With r²SCAN with HSE06 band edges, we obtain for Se on As's site in Ti2Ir2BiAs (Pm) (site 1b at 0.62 0.5 0.39) (remark: further charges may be stable) a ZPL energy for hole capture by the 0 charge state of 1.08 eV, a reorganisation energy λ for hole capture by a centre of charge 0 of 0.04 eV, a luminescence band maximum for radiative capture of a hole by the defect with charge 0 of 1.05 eV and an emission FWHM at room temperature for hole capture in charge state 0 of 0.10 eV.
Calculations on V_Na in pectolite (NaCa2Si3O8(OH)) with r²SCAN with HSE06 band edges (remark: further charges may be stable) yield a ZPL energy for electron capture by the 0 charge state of 4.85 eV, a structural relaxation energy after a defect of charge 0 captures an electron of 1.34 eV, a ⟨ħω⟩ (e⁻ capture, initial q = 0) of 76 meV, a lower bound on the Huang–Rhys factor S for electron capture in charge state 0 of 17.6, a classical barrier for electron capture by multiphonon emission at a center of charge 0 of 2.30 eV and a vertical emission energy for radiative electron capture by the 0 state of 3.51 eV.
With r²SCAN+rVV10 with HSE06 band edges, we obtain for Mg_Al in Sr3AlAs3 (Cmce) (remark: further charges may be stable) a ZPL energy for electron capture by the 0 charge state of 1.36 eV, a structural relaxation energy after a defect of charge 0 captures an electron of 0.25 eV, a ⟨ħω⟩ (e⁻ capture, initial q = 0) of 22 meV, a lower bound on the Huang–Rhys factor S for electron capture in charge state 0 of 11.7, a classical barrier for electron capture by multiphonon emission at a center of charge 0 of 1.21 eV and a vertical emission energy for radiative electron capture by the 0 state of 1.10 eV.
With r²SCAN with HSE06 band edges, we obtain for V_Zn in BaZn2Si2O7 (Cmcm) (remark: further charges may be stable) a ZPL energy for electron capture by the -1 charge state of 3.02 eV, a structural relaxation energy after a defect of charge -1 captures an electron of 1.36 eV, a ⟨ħω⟩ (e⁻ capture, initial q = -1) of 74 meV, a lower bound on the Huang–Rhys factor S for electron capture in charge state -1 of 18.5, a classical barrier for electron capture by multiphonon emission at a center of charge -1 of 0.51 eV and a vertical emission energy for radiative electron capture by the -1 state of 1.66 eV.
Calculations on Al on Hf's site in Hf3O3N2 (Cm) (site 2a at 0.73 0 0.88) with r²SCAN with HSE06 band edges yield a ZPL energy for electron capture by the 0 charge state of 3.60 eV, a structural relaxation energy after a defect of charge 0 captures an electron of 1.10 eV, a ⟨ħω⟩ (e⁻ capture, initial q = 0) of 51 meV, a lower bound on the Huang–Rhys factor S for electron capture in charge state 0 of 21.7, a classical barrier for electron capture by multiphonon emission at a center of charge 0 of 1.41 eV and a vertical emission energy for radiative electron capture by the 0 state of 2.49 eV.
With r²SCAN with HSE06 band edges, we obtain for Er_Mg in MgGaF5 (C222_1) a ZPL energy for hole capture by the 0 charge state of 6.84 eV, a reorganisation energy λ for hole capture by a centre of charge 0 of 2.54 eV, a mean phonon energy E_ph for capture of a hole by the 0 charge state of 52 meV, a lower bound on the electron–phonon coupling strength (Huang–Rhys S) for hole capture at defect charge 0 of 49.0, a classical nonradiative hole-trapping barrier (defect charge 0 before capture) of 1.82 eV and a luminescence band maximum for radiative capture of a hole by the defect with charge 0 of 4.30 eV.
Calculations on B on Si's site in Mg2Al4Si5O18 (Cccm) (site 4a at 0 0 0.25) with r²SCAN with HSE06 band edges (remark: further charges may be stable) yield a ZPL energy for electron capture by the 0 charge state of 3.91 eV, a structural relaxation energy after a defect of charge 0 captures an electron of 1.48 eV, a ⟨ħω⟩ (e⁻ capture, initial q = 0) of 92 meV, a lower bound on the Huang–Rhys factor S for electron capture in charge state 0 of 16.1, a classical barrier for electron capture by multiphonon emission at a center of charge 0 of 0.99 eV and a vertical emission energy for radiative electron capture by the 0 state of 2.43 eV.
With r²SCAN with HSE06 band edges, we obtain for F_O in tetragonal strontium magnesium tungstate (site 8h at 0.22 0.29 0) (remark: further charges may be stable) a ZPL energy for hole capture by the 0 charge state of 3.67 eV, a reorganisation energy λ for hole capture by a centre of charge 0 of 0.96 eV, a mean phonon energy E_ph for capture of a hole by the 0 charge state of 82 meV, a lower bound on the electron–phonon coupling strength (Huang–Rhys S) for hole capture at defect charge 0 of 11.7, a classical nonradiative hole-trapping barrier (defect charge 0 before capture) of 1.93 eV and a luminescence band maximum for radiative capture of a hole by the defect with charge 0 of 2.72 eV.
With r²SCAN with HSE06 band edges, we obtain for H_i in Bi4V2O11 (Cm) (remark: further charges may be stable; The perfect crystal gains by a distortion that a defect or a carrier set off in another calculation, so it is probably unstable at 0 K, and these numbers are for the undistorted form) a ZPL energy for hole capture by the 0 charge state of 2.79 eV, a reorganisation energy λ for hole capture by a centre of charge 0 of 0.96 eV, a mean phonon energy E_ph for capture of a hole by the 0 charge state of 64 meV, a classical nonradiative hole-trapping barrier (defect charge 0 before capture) of 0.88 eV, a luminescence band maximum for radiative capture of a hole by the defect with charge 0 of 1.83 eV and an emission FWHM at room temperature for hole capture in charge state 0 of 0.63 eV.
With r²SCAN+rVV10 with HSE06 band edges, we obtain for V_Zn in MgCdZn2Te4 (I-42m) (remark: further charges may be stable) a ZPL energy for electron capture by the -1 charge state of 1.38 eV, a structural relaxation energy after a defect of charge -1 captures an electron of 0.32 eV, a ⟨ħω⟩ (e⁻ capture, initial q = -1) of 17 meV, a lower bound on the Huang–Rhys factor S for electron capture in charge state -1 of 18.8, a classical barrier for electron capture by multiphonon emission at a center of charge -1 of 0.87 eV and a vertical emission energy for radiative electron capture by the -1 state of 1.06 eV.
With r²SCAN with HSE06 band edges, we obtain for Co_i in anatase titanium dioxide (I4_1/amd) (remark: further charges may be stable) a ZPL energy for hole capture by the +2 charge state of 2.11 eV, a reorganisation energy λ for hole capture by a centre of charge +2 of 1.13 eV, a mean phonon energy E_ph for capture of a hole by the +2 charge state of 60 meV, a lower bound on the electron–phonon coupling strength (Huang–Rhys S) for hole capture at defect charge +2 of 18.9, a classical nonradiative hole-trapping barrier (defect charge +2 before capture) of 0.21 eV and a luminescence band maximum for radiative capture of a hole by the defect with charge +2 of 0.98 eV.
With r²SCAN with HSE06 band edges, we obtain for Fe_Cu in CuAl3As2Se2 (P-4m2) a ZPL energy for hole capture by the 0 charge state of 1.26 eV, a reorganisation energy λ for hole capture by a centre of charge 0 of 0.09 eV, a luminescence band maximum for radiative capture of a hole by the defect with charge 0 of 1.17 eV and an emission FWHM at room temperature for hole capture in charge state 0 of 0.16 eV.
With r²SCAN with HSE06 band edges, we obtain for Ti_Ta in Sr2InTaO6 (I4/m) (remark: further charges may be stable; The perfect crystal gains by a distortion that a defect or a carrier set off in another calculation, so it is probably unstable at 0 K, and these numbers are for the undistorted form) a ZPL energy for electron capture by the 0 charge state of 4.71 eV, a structural relaxation energy after a defect of charge 0 captures an electron of 1.04 eV, a ⟨ħω⟩ (e⁻ capture, initial q = 0) of 54 meV, a lower bound on the Huang–Rhys factor S for electron capture in charge state 0 of 19.3, a classical barrier for electron capture by multiphonon emission at a center of charge 0 of 3.22 eV and a vertical emission energy for radiative electron capture by the 0 state of 3.67 eV.
Calculations on F_Se in 2H-molybdenum diselenide with r²SCAN+rVV10 with HSE06 band edges yield a ZPL energy for hole capture by the 0 charge state of 0.76 eV, a reorganisation energy λ for hole capture by a centre of charge 0 of 0.37 eV, a mean phonon energy E_ph for capture of a hole by the 0 charge state of 20 meV, a lower bound on the electron–phonon coupling strength (Huang–Rhys S) for hole capture at defect charge 0 of 18.5, a classical nonradiative hole-trapping barrier (defect charge 0 before capture) of 0.10 eV and a luminescence band maximum for radiative capture of a hole by the defect with charge 0 of 0.38 eV.
With r²SCAN with HSE06 band edges, we obtain for interstitial Ta in α-Si3N4 (P31c) (remark: further charges may be stable) a ZPL energy for electron capture by the +2 charge state of 3.37 eV, a structural relaxation energy after a defect of charge +2 captures an electron of 0.53 eV, a ⟨ħω⟩ (e⁻ capture, initial q = +2) of 82 meV, a lower bound on the Huang–Rhys factor S for electron capture in charge state +2 of 6.5, a classical barrier for electron capture by multiphonon emission at a center of charge +2 of 3.82 eV and a vertical emission energy for radiative electron capture by the +2 state of 2.84 eV.
Calculations on Se_In in In2Se3 (indium(III) selenide) (Cc) (site 4a at 0.03 0.26 0.5) with r²SCAN+rVV10 with HSE06 band edges (remark: further charges may be stable) yield a ZPL energy for electron capture by the 0 charge state of 0.81 eV, a structural relaxation energy after a defect of charge 0 captures an electron of 0.50 eV, a ⟨ħω⟩ (e⁻ capture, initial q = 0) of 19 meV, a lower bound on the Huang–Rhys factor S for electron capture in charge state 0 of 26.6 and a classical barrier for electron capture by multiphonon emission at a center of charge 0 of 0.05 eV.